Simulation summary

## orthorhombic NaO3 [Imm2]
r2SCAN results
principal component of the electric field gradient at the sodium site: 0.28 ×10²¹ V/m²
asymmetry parameter η of the Na EFG tensor: 0.63
magnitude of C_Q(Na): 0.693 MHz
Na NQR frequency ν_NQR (highest line): 0.369 MHz

## tetragonal Mn2TiHf [P4/mmm]
r2SCAN results
principal component of the electric field gradient at the hafnium site: -1.05 ×10²¹ V/m²
asymmetry parameter η of the Hf EFG tensor: 0.00
magnitude of C_Q(Hf): 85.7 MHz
Hf NQR frequency ν_NQR (highest line): 18.4 MHz
principal component of the electric field gradient at the titanium site: 0.55 ×10²¹ V/m²
asymmetry parameter η of the Ti EFG tensor: 0.00

## InPuSn2Cl8 [P-1]
r2SCAN+U results
principal component of the electric field gradient at the indium site: -3.11 ×10²¹ V/m²
asymmetry parameter η of the In EFG tensor: 0.55
magnitude of C_Q(In): 58.0 MHz
In NQR frequency ν_NQR (highest line): 9.42 MHz
principal component of the electric field gradient at the tin site: -15.0 ×10²¹ V/m²
asymmetry parameter η of the Sn EFG tensor: 0.27

## tetragonal Bi5Co5Nb4 [I-4]
r2SCAN results
principal component of the electric field gradient at the niobium site: -1.07 ×10²¹ V/m²
asymmetry parameter η of the Nb EFG tensor: 0.19
magnitude of C_Q(Nb): 8.31 MHz
Nb NQR frequency ν_NQR (highest line): 1.38 MHz

## monoclinic Ta3HfN6 [P21/m]
r2SCAN results
principal component of the electric field gradient at the hafnium site: 4.40 ×10²¹ V/m²
asymmetry parameter η of the Hf EFG tensor: 0.34
magnitude of C_Q(Hf): 359 MHz
Hf NQR frequency ν_NQR (highest line): 76.0 MHz

## NbSi [Pnma]
r2SCAN results
principal component of the electric field gradient at the niobium site: -3.70 ×10²¹ V/m²
asymmetry parameter η of the Nb EFG tensor: 0.83
magnitude of C_Q(Nb): 28.6 MHz
Nb NQR frequency ν_NQR (highest line): 4.50 MHz
principal component of the electric field gradient at the silicon site: -0.72 ×10²¹ V/m²
asymmetry parameter η of the Si EFG tensor: 0.41

## rhombohedral Sc8Ge3SiTe4 [R-3m]
r2SCAN results
principal component of the electric field gradient at the silicon site: 0.05 ×10²¹ V/m²
asymmetry parameter η of the Si EFG tensor: 0.00

## Nb14VRu [P4/mmm]
r2SCAN results
principal component of the electric field gradient at the vanadium site: 0.19 ×10²¹ V/m²
asymmetry parameter η of the V EFG tensor: 0.00
magnitude of C_Q(V): 0.244 MHz
V NQR frequency ν_NQR (highest line): 0.052 MHz
principal component of the electric field gradient at the ruthenium site: 1.82 ×10²¹ V/m²
asymmetry parameter η of the Ru EFG tensor: 0.00

## tetragonal InZn2Rh4Ti [P4/mmm]
r2SCAN results
principal component of the electric field gradient at the indium site: 0.13 ×10²¹ V/m²
asymmetry parameter η of the In EFG tensor: 0.00
magnitude of C_Q(In): 2.50 MHz
In NQR frequency ν_NQR (highest line): 0.417 MHz

## hexagonal Rh3Ti3Ge2Si [P-62m]
r2SCAN results
principal component of the electric field gradient at the titanium site: -0.77 ×10²¹ V/m²
asymmetry parameter η of the Ti EFG tensor: 0.93
magnitude of C_Q(Ti): 4.59 MHz
Ti NQR frequency ν_NQR (highest line): 0.892 MHz
principal component of the electric field gradient at the rhodium site: -1.89 ×10²¹ V/m²
asymmetry parameter η of the Rh EFG tensor: 0.15

## trigonal MnTlAsI6 [P312]
r2SCAN+U+rVV10 results
principal component of the electric field gradient at the thallium site: -2.87 ×10²¹ V/m²
asymmetry parameter η of the Tl EFG tensor: 0.00
principal component of the electric field gradient at the manganese site: 0.011 ×10²¹ V/m²
asymmetry parameter η of the Mn EFG tensor: 0.12
magnitude of C_Q(Mn): 0.088 MHz
Mn NQR frequency ν_NQR (highest line): 0.026 MHz

## cubic PuGdBa2O6 [Fm-3m]
r2SCAN+U results
principal component of the electric field gradient at the barium site: 0.006 ×10²¹ V/m²
asymmetry parameter η of the Ba EFG tensor: 0.00
magnitude of C_Q(Ba): 0.036 MHz
Ba NQR frequency ν_NQR (highest line): 0.018 MHz
principal component of the electric field gradient at the gadolinium site: 0.00 ×10²¹ V/m²
principal component of the electric field gradient at the oxygen site: 0.39 ×10²¹ V/m²

## Ta3V2Ru [P4/mmm]
r2SCAN results
principal component of the electric field gradient at the vanadium site: 2.13 ×10²¹ V/m²
asymmetry parameter η of the V EFG tensor: 0.00
magnitude of C_Q(V): 2.68 MHz
V NQR frequency ν_NQR (highest line): 0.574 MHz
principal component of the electric field gradient at the ruthenium site: -5.28 ×10²¹ V/m²
asymmetry parameter η of the Ru EFG tensor: 0.00

## tetragonal InZnMg2 [I4/mmm]
r2SCAN results
principal component of the electric field gradient at the magnesium site: 0.14 ×10²¹ V/m²
asymmetry parameter η of the Mg EFG tensor: 0.00
magnitude of C_Q(Mg): 0.654 MHz
Mg NQR frequency ν_NQR (highest line): 0.196 MHz
principal component of the electric field gradient at the zinc site: -0.68 ×10²¹ V/m²
asymmetry parameter η of the Zn EFG tensor: 0.00

## VFe8 [I4/mmm]
r2SCAN results
principal component of the electric field gradient at the vanadium site: 0.57 ×10²¹ V/m²
asymmetry parameter η of the V EFG tensor: 0.00
magnitude of C_Q(V): 0.711 MHz
V NQR frequency ν_NQR (highest line): 0.152 MHz

## orthorhombic Ca2C3 [Fdd2]
r2SCAN results
principal component of the electric field gradient at the calcium site: -3.11 ×10²¹ V/m²
asymmetry parameter η of the Ca EFG tensor: 0.85
magnitude of C_Q(Ca): 3.06 MHz
Ca NQR frequency ν_NQR (highest line): 0.606 MHz

## tetragonal Pd3Mo [I4/mmm]
r2SCAN results
principal component of the electric field gradient at the molybdenum site: 1.83 ×10²¹ V/m²
asymmetry parameter η of the Mo EFG tensor: 0.00
magnitude of C_Q(Mo): 0.971 MHz
Mo NQR frequency ν_NQR (highest line): 0.291 MHz

## rhombohedral UCdO4 [R-3m]
r2SCAN results
principal component of the electric field gradient at the cadmium site: -1.17 ×10²¹ V/m²
asymmetry parameter η of the Cd EFG tensor: 0.00
principal component of the electric field gradient at the uranium site: 23.7 ×10²¹ V/m²
asymmetry parameter η of the U EFG tensor: 0.00

## Y6PtIn2 [P-62m]
r2SCAN results
principal component of the electric field gradient at the indium site: 18.9 ×10²¹ V/m²
asymmetry parameter η of the In EFG tensor: 0.00
magnitude of C_Q(In): 353 MHz
In NQR frequency ν_NQR (highest line): 58.8 MHz

## orthorhombic Zn6Cu5Ti [Immm]
r2SCAN results
principal component of the electric field gradient at the titanium site: -1.11 ×10²¹ V/m²
asymmetry parameter η of the Ti EFG tensor: 0.18
magnitude of C_Q(Ti): 6.64 MHz
Ti NQR frequency ν_NQR (highest line): 1.42 MHz

## orthorhombic Co3Ti2Zr3 [Cmcm]
r2SCAN results
principal component of the electric field gradient at the titanium site: -1.17 ×10²¹ V/m²
asymmetry parameter η of the Ti EFG tensor: 0.33
magnitude of C_Q(Ti): 6.99 MHz
Ti NQR frequency ν_NQR (highest line): 1.48 MHz

## orthorhombic GaIn3Br6 [Cmc21]
r2SCAN+rVV10 results
principal component of the electric field gradient at the gallium site: 1.79 ×10²¹ V/m²
asymmetry parameter η of the Ga EFG tensor: 0.89
magnitude of C_Q(Ga): 7.39 MHz
Ga NQR frequency ν_NQR (highest line): 4.16 MHz

## hexagonal Al3FeHf3Si2 [P-62m]
r2SCAN results
principal component of the electric field gradient at the hafnium site: -7.88 ×10²¹ V/m²
asymmetry parameter η of the Hf EFG tensor: 0.63
magnitude of C_Q(Hf): 642 MHz
Hf NQR frequency ν_NQR (highest line): 132 MHz
principal component of the electric field gradient at the iron site: -0.50 ×10²¹ V/m²
asymmetry parameter η of the Fe EFG tensor: 0.00

## monoclinic Rh2Sr2Sb [C2/c]
r2SCAN results
principal component of the electric field gradient at the strontium site: 7.31 ×10²¹ V/m²
asymmetry parameter η of the Sr EFG tensor: 0.98
magnitude of C_Q(Sr): 53.9 MHz
Sr NQR frequency ν_NQR (highest line): 8.24 MHz
principal component of the electric field gradient at the rhodium site: -7.77 ×10²¹ V/m²
asymmetry parameter η of the Rh EFG tensor: 0.51

## trigonal Zn2Pt4La2Sr3 [P-3m1]
r2SCAN+rVV10 results
principal component of the electric field gradient at the lanthanum site: 7.23 ×10²¹ V/m²
asymmetry parameter η of the La EFG tensor: 0.00
magnitude of C_Q(La): 36.0 MHz
La NQR frequency ν_NQR (highest line): 7.72 MHz
principal component of the electric field gradient at the zinc site: 9.38 ×10²¹ V/m²
asymmetry parameter η of the Zn EFG tensor: 0.00

## TlAgHgTe2 [C2/m]
r2SCAN+rVV10 results
principal component of the electric field gradient at the thallium site: -2.60 ×10²¹ V/m²
principal component of the electric field gradient at the silver site: 16.1 ×10²¹ V/m²
asymmetry parameter η of the Ag EFG tensor: 0.18

## monoclinic C3H9SBr [P21/m]
r2SCAN+rVV10 results
principal component of the electric field gradient at the sulfur site: -18.1 ×10²¹ V/m²
asymmetry parameter η of the S EFG tensor: 0.03
magnitude of C_Q(S): 30.5 MHz
S NQR frequency ν_NQR (highest line): 15.2 MHz
principal component of the electric field gradient at the bromine site: -0.85 ×10²¹ V/m²
asymmetry parameter η of the Br EFG tensor: 0.92

## orthorhombic Pd4Sc4Y3 [Immm]
r2SCAN results
principal component of the electric field gradient at the scandium site: 0.59 ×10²¹ V/m²
asymmetry parameter η of the Sc EFG tensor: 0.20
magnitude of C_Q(Sc): 3.15 MHz
Sc NQR frequency ν_NQR (highest line): 0.673 MHz

## monoclinic Zn4Cu2Ca3 [C2/m]
r2SCAN results
principal component of the electric field gradient at the copper site: 2.21 ×10²¹ V/m²
asymmetry parameter η of the Cu EFG tensor: 0.23
magnitude of C_Q(Cu): 11.7 MHz
Cu NQR frequency ν_NQR (highest line): 5.93 MHz

## tetragonal YCaB12 [P4/mmm]
r2SCAN results
principal component of the electric field gradient at the calcium site: 0.08 ×10²¹ V/m²
asymmetry parameter η of the Ca EFG tensor: 0.00
magnitude of C_Q(Ca): 0.078 MHz
Ca NQR frequency ν_NQR (highest line): 0.017 MHz
principal component of the electric field gradient at the yttrium site: -0.04 ×10²¹ V/m²
asymmetry parameter η of the Y EFG tensor: 0.00

## monoclinic RhBa5Br5 [C2/m]
r2SCAN+rVV10 results
principal component of the electric field gradient at the rhodium site: 18.2 ×10²¹ V/m²
asymmetry parameter η of the Rh EFG tensor: 0.20

## tetragonal Al2Ga2Sr [I4/mmm]
r2SCAN results
principal component of the electric field gradient at the strontium site: 2.05 ×10²¹ V/m²
asymmetry parameter η of the Sr EFG tensor: 0.00
magnitude of C_Q(Sr): 15.1 MHz
Sr NQR frequency ν_NQR (highest line): 2.52 MHz
principal component of the electric field gradient at the gallium site: 0.66 ×10²¹ V/m²
asymmetry parameter η of the Ga EFG tensor: 0.00